DFT results

[Meep, on r²SCAN+U with the gap of HSE06] melilite-type CuBa₂Ge₂O₇: wire-grid extinction ratio at 248 nm = 0.9 dB, wire-grid transmittance at 248 nm = 95 %
[Meep, on r²SCAN+rVV10] BiRhCa (Pnma): wire-grid extinction ratio at 248 nm = 27.0 dB, wire-grid transmittance at 248 nm = 44 %
[Meep, on r²SCAN with the gap of HSE06] Mg₂GeTe₄ (Pnma): wire-grid extinction ratio at 248 nm = 42.0 dB, wire-grid transmittance at 248 nm = 41 %
[Meep, on r²SCAN] Ni₃CuO₆ (Cmmm): wire-grid extinction ratio at 248 nm = 19.4 dB, wire-grid transmittance at 248 nm = 42 %